DFT results

TlIBr (space group I4/mmm, No. 139); r2SCAN+rVV10; m_e* in the ab plane 1.9 m0; electron effective mass along c 0.35 m0
LiVF₄ (space group P2₁/c, No. 14); r2SCAN+U; effective electron mass at 9° to the a direction 14 m0
Ca₃DyAs₃ (space group Cc, No. 9); r2SCAN+rVV10; electron effective mass m* along a direction tilted 13° from the reciprocal axis a* 1.3 m0; m_e* along b 1.3 m0; effective mass of electrons at an angle of 13° to the crystallographic c axis 2.1 m0
CsWOBr4 (space group C2); r2SCAN+U+rVV10; m_e* along b 1.1 m0
FrMg₄Bi₂Sb (space group P4/mmm, No. 123); r2SCAN+rVV10; m_e* in the ab plane 0.28 m0; electron effective mass along c 0.58 m0
CdZnO₂ (space group P2₁, No. 4); r2SCAN; effective mass of electrons at an angle of 3° to the crystallographic c axis 0.11 m0; m_e* along b 0.12 m0; electron effective mass m* along a direction tilted 3° from the reciprocal axis a* 0.15 m0
Bi₂CuFeO₆ (space group R3, No. 146); r2SCAN+U; m_e* in the ab plane 0.81 m0; electron effective mass along c 1.1 m0
KPb (space group I4₁/acd, No. 142); r2SCAN; m_e* in the ab plane 0.33 m0; electron effective mass along c 0.40 m0
RbCdBe₂F₈ (space group C2/m, No. 12); r2SCAN; electron effective mass along a direction 7° from [101] 9.4 m0
Rb₅SbO₄Br₂ (space group Amm2, No. 38); r2SCAN+rVV10; m_e* along b 0.50 m0; electron effective mass along c 0.52 m0; m_e* along a 0.56 m0
CuAl₃P₂Se₂ (space group P4̄m2, No. 115); r2SCAN; m_e* in the ab plane 0.31 m0; electron effective mass along c 6.4 m0
NaSi₃As₃ (space group Pbam, No. 55); r2SCAN; electron effective mass along c 0.28 m0; m_e* along a 1.1 m0; m_e* along b 1.7 m0
Ba₂GdGaS₅ (space group P1̄, No. 2); r2SCAN+rVV10; electron effective mass at 2° from the b axis 0.41 m0; electron effective mass m* along a direction tilted 10° from the reciprocal axis a* 0.66 m0; effective mass of electrons at an angle of 9° to the normal of the ab plane 1.3 m0
AgBiSnS4 (space group Imma); r2SCAN+rVV10; m_e* along b 0.24 m0; m_e* along a 0.35 m0; electron effective mass along c 0.41 m0
Si2O3Cl2 (space group R-3); r2SCAN+rVV10; m_e* in the ab plane 0.62 m0; electron effective mass along c 0.61 m0
Sr2ScBi2 (space group Ibam); r2SCAN+rVV10; electron effective mass along c 0.18 m0; m_e* along b 0.53 m0; m_e* along a 1.1 m0
AgTaTeO₆ (space group P3̄1c, No. 163); r2SCAN; m_e* in the ab plane 0.45 m0; electron effective mass along c 8.0 m0
C₁₄H₈N₄S₂ (space group P2₁/c, No. 14); r2SCAN+rVV10; electron effective mass m* along a direction tilted 13° from the reciprocal axis a* 1.3 m0; effective mass of electrons at an angle of 13° to the crystallographic c axis 3.4 m0; m_e* along b 3.6 m0
C₆H₆N₄O (space group P2₁/c, No. 14); r2SCAN+rVV10; electron effective mass m* along a direction tilted 25° from the reciprocal axis a* 3.5 m0; m_e* along b 14 m0; electron effective mass along a direction 3° from [101̄] 18 m0
HfGeTe₃ (space group Pnma, No. 62); r2SCAN+rVV10; m_e* along b 0.14 m0; m_e* along a 2.3 m0; electron effective mass along c 5.0 m0
BiInTe₃ (space group P2₁/m, No. 11); r2SCAN+rVV10; electron effective mass m* along a direction tilted 4° from the reciprocal axis a* 0.13 m0; m_e* along b 0.26 m0; effective mass of electrons at an angle of 4° to the crystallographic c axis 1.8 m0
Ag₂Zr(BO₃)₂ (space group C2/m, No. 12); r2SCAN; effective mass of electrons at an angle of 5° to the crystallographic c axis 0.41 m0; m_e* along b 0.42 m0; electron effective mass m* along a direction tilted 5° from the reciprocal axis a* 0.54 m0
MgMn₂O₄ (space group P2₁, No. 4); r2SCAN+U; m_e* along b 1.1 m0; electron effective mass along a direction 25° from [101] 1.2 m0; electron effective mass along a direction 4° from [101̄] 14 m0
Y(SH)S (space group P2₁/m, No. 11); r2SCAN; electron effective mass m* along a direction tilted 9° from the reciprocal axis a* 0.83 m0; m_e* along b 1.3 m0; effective mass of electrons at an angle of 9° to the crystallographic c axis 1.6 m0